DFT results

formula	symmetry	method	remark	result
Nb6PtAu	Pm-3, cubic	r2SCAN meta-GGA	-	unit cell volume (Z = 1) 140.2 Å³
SiPoO4	I4_1/amd, tetragonal	r2SCAN meta-GGA	-	unit cell volume 297.6 Å³; number of formula units Z 4
NaIn2	Fd-3m, cubic	r2SCAN meta-GGA	-	unit cell volume 655.7 Å³; number of formula units Z 8
KLiO	Cmce, orthorhombic	HSE06 hybrid DFT	-	unit cell volume (Z = 8) 353.5 Å³
SrC6	R-3m	PET-OMat-S (machine-learned potential)	-	unit cell volume (hexagonal axes, Z = 3) 241.0 Å³
high quartz (SiO2)	-	SevenNet-l3i5 (machine-learned potential)	-	unit cell volume (Z = 3) 126.2 Å³
YIr2P	I4_1/amd, tetragonal	r2SCAN meta-GGA	-	unit cell volume (32 atoms) 552.0 Å³
PdGa2	Im-3m, cubic	r2SCAN meta-GGA	-	unit cell volume 694.7 Å³; number of atoms in the cell 42
ZrRe53	P-6m2, hexagonal	DFT (PBEsol)	-	unit cell volume 792.2 Å³; number of formula units Z 1; volume per atom 14.67 Å³
4H-CdI2	-	rVV10	-	unit cell volume (6 atoms) 219.3 Å³
CaMgHg2Zn3S7	Cm, monoclinic	PET-MAD-S 1.6 (machine-learned potential)	-	unit cell volume 649.3 Å³; number of formula units Z 2
Pd3Au3In2	Pmmm, orthorhombic	PET-OMAD-S (machine-learned potential)	-	unit cell volume 132.4 Å³; number of formula units Z 1
NdBi2TiNbO9	P2_1, monoclinic	r2SCAN meta-GGA	-	unit cell volume 372.4 Å³; number of formula units Z 2
WMo3Se4Te4	P3m1, trigonal	rVV10	-	unit cell volume (12 atoms) 286.2 Å³
CsRbSrSe2O8	R3m, rhombohedral	HSE06 hybrid DFT	-	unit cell volume (hexagonal axes, 39 atoms) 685.6 Å³
cubic BAs	F-43m, cubic	revPBE+D3	-	unit cell volume (8 atoms) 106.6 Å³
BaCuSF	P4/nmm, tetragonal	PET-OMAD-S (machine-learned potential)	-	unit cell volume (8 atoms) 146.8 Å³
Li2TaNbO6	R3, rhombohedral	PET-OMAD-S (machine-learned potential)	-	unit cell volume (hexagonal axes) 315.0 Å³; number of formula units Z 3
Zn2Sn2As3P	C2, monoclinic	r2SCAN+rVV10	-	unit cell volume 388.3 Å³; number of formula units Z 2
YAsS	Pnma, orthorhombic	r2SCAN meta-GGA	-	unit cell volume 250.2 Å³; number of formula units Z 4; volume per atom 20.85 Å³
Ag2HgSiTe4	I-42m, tetragonal	r2SCAN+rVV10	-	unit cell volume (Z = 2) 495.8 Å³
Sr4Cu5O10	P-1, triclinic	r2SCAN+rVV10	-	unit cell volume 259.4 Å³; number of formula units Z 1
VMn2	C2/m, monoclinic	r2SCAN+rVV10	doubtful	unit cell volume 166.1 Å³; number of formula units Z 4
Mg3Ag3Zn2	Immm, orthorhombic	DFT (PBEsol)	-	unit cell volume (Z = 2) 269.1 Å³; volume per atom 16.82 Å³